First-principles data

Cd5SSeTe3 (No. 160) / PBEsol / cell volume V (hexagonal axes): 930.4 Å³ / number of formula units Z: 3
spinel cobalt ferrite (No. 227) / PBEsol (remark: doubtful) / cell volume V: 540.5 Å³ / number of formula units Z: 8
orthorhombic cadmium diphosphide / PET-OMat-S (machine-learned potential) / cell volume V: 287.8 Å³ / number of atoms in the cell: 12
bismuth indate (No. 62) / r2SCAN / cell volume V: 291.0 Å³ / number of atoms in the cell: 20
NaAuF4 (I4/mcm) / r2SCAN / cell volume V (Z = 4): 329.0 Å³
Hf2CN4 (No. 164) / r²SCANh+SOC / cell volume V: 85.63 Å³ / number of atoms in the cell: 7 / volume per atom: 12.23 Å³
Ba2PbCeO6 (No. 14) / r²SCAN+rVV10 / cell volume V (20 atoms): 325.4 Å³
CuGa3O5 (No. 11) / r2SCAN / cell volume V (Z = 8): 762.5 Å³